First-principles data

Ir3P2 (space group P-4m2) by PET-OMat-S (machine-learned potential) => cell volume V 73.35 Å³, number of formula units Z 1